Computed values

compound, theory, remark, result
SrF₂(110)/ScAl₃N₄(010) [wurtzite (11-20)], r2SCAN+rVV10, -, ideal work of separation 1.04 J m-2; minimum distance across the interface d_min 1.79 Å; interface dipole Δ -1.44 eV
P63/mmc MnTe(10-10) on I41/amd ZrSiO4(100), r2SCAN+rVV10, -, ideal work of separation 0.32 J m-2; minimum distance across the interface d_min 2.09 Å; interface dipole Δ 0.59 eV
monoclinic MoO₂(010)/LaGaO₃(110), r2SCAN+rVV10, this method failed a lab check: work of separation, ideal work of separation 1.59 J m-2
ScGe₂(010)/Cu₂ZnGeSe₄(001), r2SCAN+rVV10, this method failed a lab check: work of separation, ideal work of separation 1.44 J m-2
P63mc CdS(10-10) on P-6m2 InSe(0001), r2SCAN+rVV10, -, ideal work of separation 0.319 J m-2; minimum distance across the interface d_min 3.07 Å; interface dipole Δ 0.648 eV
Pm-3m MgPd(111) on I4/mmm TaNi2(110), r2SCAN+rVV10, -, ideal work of separation 3.43 J m-2; minimum distance across the interface d_min 2.44 Å; junction contact potential -0.49 eV
tetragonal YSi₂(001)/InGaSb₂(001) [zincblende (100)], r2SCAN+rVV10, this method failed a lab check: work of separation, ideal work of separation 0.832 J m-2
TaC(100)/LuPd(100), r2SCAN+rVV10, -, ideal work of separation 2.78 J m-2; minimum distance across the interface d_min 2.44 Å; junction contact potential -0.04 eV
As₂Te₃(201)/XeF₃(010), r2SCAN+rVV10, -, ideal work of separation 0.17 J m-2; minimum distance across the interface d_min 3.08 Å; interface dipole Δ -0.26 eV
PdTe₂(0001)/CuAl₂(110), r2SCAN+rVV10, -, ideal work of separation 1.14 J m-2; minimum distance across the interface d_min 2.64 Å; junction contact potential 0.48 eV
"Ba₂MgWO₆(100)/InGaP₂(100) [zincblende (110)], lattice match 4", r2SCAN+rVV10, -, ideal work of separation 0.762 J m-2; minimum distance across the interface d_min 2.21 Å; interface dipole Δ -2.69 eV
I4/mmm Ca4Sb2O(001) on I4/mmm SnF4(001), r2SCAN+rVV10, -, ideal work of separation 0.77 J m-2; minimum distance across the interface d_min 2.19 Å; interface dipole Δ -2.90 eV